DFT results

According to DFT (PBEsol), K<sub>4</sub>TiVF<sub>10</sub> (C2/m) has a mean distance from the K site to its 6 nearest neighbours of 2.631 Å.